Simulation summary

HSE06 hybrid DFT gives CdCs2S4Ti [Fddd] a theoretical least direct gap of 3.51 eV and a theoretical band gap with spin-orbit coupling of 3.33 eV.

DFT (PBEsol) gives CaCu2P4 [I4/mmm] (remark: without LO-TO splitting) a highest zone-center phonon of 506 cm⁻¹.